Computed values

TiNiP [P63/mmc] by HSE06 hybrid DFT -> conventional cell volume 77.58 Å³, number of atoms in the cell 6